{"compound": "Y5Co2Pd", "space_group": "No. 140", "method": "DFT-r2SCAN", "ρ_calc [g cm⁻³]": 5.90}
{"compound": "Cs2Rb3Na2Ag8V5O20", "space_group": "I222", "method": "r²SCAN+rVV10", "ρ_calc [g cm⁻³]": 5.26, "E_compound − E_competing phases [meV/atom]": 26, "cohesive energy of the solid [eV per atom]": 4.62}
{"compound": "Mg2CdZn2Te5", "space_group": "No. 5", "method": "r²SCAN+rVV10", "ρ_calc [g cm⁻³]": 4.92, "E_compound − E_competing phases [meV/atom]": 12, "cohesive energy of the solid [eV per atom]": 2.80}
{"compound": "Co3Pd4", "space_group": "No. 12", "method": "DFT-r2SCAN", "ρ_calc [g cm⁻³]": 10.57, "E_compound − E_competing phases [meV/atom]": 56, "cohesive energy of the solid [eV per atom]": 4.33, "D(E_F) [per eV per atom]": 0.68}
{"compound": "TlZr4Te5", "space_group": "No. 187", "method": "r²SCAN+rVV10", "ρ_calc [g cm⁻³]": 7.68, "E_compound − E_competing phases [meV/atom]": 12, "cohesive energy of the solid [eV per atom]": 4.84, "D(E_F) [per eV per atom]": 0.41}
{"compound": "ordered GeSe0.5S0.5", "space_group": "No. 26", "method": "r²SCAN+rVV10", "ρ_calc [g cm⁻³]": 4.75, "E_compound − E_competing phases [meV/atom]": 31, "cohesive energy of the solid [eV per atom]": 3.72}
{"compound": "Cu2IrO4", "space_group": "No. 10", "method": "DFT-r2SCAN", "ρ_calc [g cm⁻³]": 8.38, "E_compound − E_competing phases [meV/atom]": 51, "cohesive energy of the solid [eV per atom]": 4.55, "D(E_F) [per eV per atom]": 0.22}
{"compound": "Fe0.41Co0.23Zr0.13B0.23 metallic glass", "method": "DFT-r2SCAN", "remark": "a learned potential made the glass", "volumetric mass density [g cm⁻³]": 7.359, "formation energy [eV per atom]": -0.088}
{"compound": "amorphous As32Sb31Te37", "method": "r²SCAN+rVV10", "remark": "a learned potential made the glass", "density d [g cm⁻³]": 5.66}
{"compound": "V36Au12C25", "space_group": "No. 8", "method": "DFT-r2SCAN", "ρ_calc [g cm⁻³]": 8.97, "E_compound − E_competing phases [meV/atom]": 26, "cohesive energy of the solid [eV per atom]": 5.99, "D(E_F) [per eV per atom]": 0.52}
{"compound": "Sr3O2", "space_group": "P-1", "method": "DFT-r2SCAN", "ρ_calc [g cm⁻³]": 4.00, "E_compound − E_competing phases [meV/atom]": 39, "cohesive energy of the solid [eV per atom]": 4.55, "D(E_F) [per eV per atom]": 0.17}
{"compound": "Pb3ZrSn2O9", "space_group": "No. 8", "method": "DFT-r2SCAN", "ρ_calc [g cm⁻³]": 8.564, "average nearest-neighbor distance [angstrom]": 2.116, "cell length a [angstrom]": 10.19, "unit cell dimension b [angstrom]": 5.825, "unit-cell edge length c [angstrom]": 7.146, "conventional-cell β [degrees]": 90.45}
{"compound": "Al2VO4", "space_group": "No. 91", "method": "r²SCAN+U", "ρ_calc [g cm⁻³]": 4.19, "E_compound − E_competing phases [meV/atom]": 25}
{"compound": "amorphous Ta80Hf13Si7 oxide", "method": "r²SCAN+rVV10", "remark": "a learned potential made the glass", "density d [g cm⁻³]": 7.43}
{"compound": "Ba3FeMoO7", "space_group": "No. 107", "method": "r²SCAN+U", "ρ_calc [g cm⁻³]": 6.28, "E_compound − E_competing phases [meV/atom]": 2}
{"compound": "Fe0.74Nb0.11B0.15 metallic glass", "method": "DFT-r2SCAN", "remark": "a learned potential made the glass", "density d [g cm⁻³]": 7.61}
{"compound": "Tl2Pb2O3", "space_group": "No. 14", "method": "DFT-r2SCAN", "ρ_calc [g cm⁻³]": 9.34, "E_compound − E_competing phases [meV/atom]": 76, "cohesive energy of the solid [eV per atom]": 3.54}
{"compound": "TiSbTe4", "space_group": "P3", "method": "r²SCAN+rVV10", "ρ_calc [g cm⁻³]": 6.12, "E_compound − E_competing phases [meV/atom]": 34, "cohesive energy of the solid [eV per atom]": 3.39, "D(E_F) [per eV per atom]": 0.26}
{"compound": "Ba3Al2O6", "space_group": "P21/c", "system": "no spin", "method": "DFT-r2SCAN", "ρ_calc [g cm⁻³]": 5.21, "cohesive energy of the solid [eV per atom]": 5.86}
{"compound": "VFe2B4", "space_group": "No. 71", "method": "DFT-r2SCAN", "ρ_calc [g cm⁻³]": 6.13, "E_compound − E_competing phases [meV/atom]": 3, "cohesive energy of the solid [eV per atom]": 6.02, "D(E_F) [per eV per atom]": 0.38}
{"compound": "Ga2AlN3", "space_group": "No. 119", "method": "r²SCAN+rVV10", "ρ_calc [g cm⁻³]": 5.25, "E_compound − E_competing phases [meV/atom]": 14, "cohesive energy of the solid [eV per atom]": 5.05}
{"compound": "Ta2N3", "space_group": "No. 115", "method": "DFT-r2SCAN", "ρ_calc [g cm⁻³]": 13.14, "cohesive energy of the solid [eV per atom]": 7.30, "D(E_F) [per eV per atom]": 0.198}
{"compound": "InGaS", "space_group": "No. 157", "method": "r²SCAN+rVV10", "ρ_calc [g cm⁻³]": 5.48, "E_compound − E_competing phases [meV/atom]": 191, "cohesive energy of the solid [eV per atom]": 3.24, "D(E_F) [per eV per atom]": 0.08}
{"compound": "MgInZr8Au2", "space_group": "No. 139", "method": "DFT-r2SCAN", "ρ_calc [g cm⁻³]": 7.949, "average nearest-neighbor distance [angstrom]": 3.073, "cell length a [angstrom]": 4.569, "unit-cell edge length c [angstrom]": 25.27, "⟨d⟩ from the Au site to its 12 NNs [angstrom]": 3.066}
{"compound": "a-Ge0.46Si0.17Se0.37", "method": "r²SCAN+rVV10", "remark": "a learned potential made the glass", "volumetric mass density [g cm⁻³]": 4.420, "Young's modulus [GPa]": 45.975, "average number of nearest neighbors per atom": 3.263, "bond length (mean) [angstrom]": 2.428, "formation energy [eV per atom]": -0.070}
{"compound": "Ge3S5", "space_group": "No. 14", "method": "r²SCAN+rVV10", "ρ_calc [g cm⁻³]": 3.27, "E_compound − E_competing phases [meV/atom]": 0, "cohesive energy of the solid [eV per atom]": 3.82}
{"compound": "Ba2Mn2Cu5Ge2As2", "space_group": "I4/mmm", "method": "DFT-r2SCAN", "ρ_calc [g cm⁻³]": 6.17, "E_compound − E_competing phases [meV/atom]": 111, "cohesive energy of the solid [eV per atom]": 3.76, "D(E_F) [per eV per atom]": 0.23}
{"compound": "BaFe2IrO6(O2)", "space_group": "C2/m", "method": "r²SCAN+U", "remark": "elastically unstable", "ρ_calc [g cm⁻³]": 6.06}
{"compound": "InBPSb", "space_group": "No. 25", "method": "DFT-r2SCAN", "ρ_calc [g cm⁻³]": 5.396, "average nearest-neighbor distance [angstrom]": 2.337, "cell length a [angstrom]": 3.236, "unit cell dimension b [angstrom]": 3.512, "unit-cell edge length c [angstrom]": 15.07, "⟨d⟩ from the B site to its 4 NNs [angstrom]": 2.061}
{"compound": "amorphous Hf58Y33Si9 oxynitride with 22% N", "method": "r²SCAN+rVV10", "remark": "a learned potential made the glass", "density d [g cm⁻³]": 7.71}
{"compound": "Ni2Be", "space_group": "Pnma", "method": "DFT-r2SCAN", "ρ_calc [g cm⁻³]": 7.50, "E_compound − E_competing phases [meV/atom]": 56, "cohesive energy of the solid [eV per atom]": 4.62, "D(E_F) [per eV per atom]": 0.75}
{"compound": "Fe0.75W0.1B0.15 metallic glass", "method": "DFT-r2SCAN", "remark": "a learned potential made the glass", "density d [g cm⁻³]": 9.05}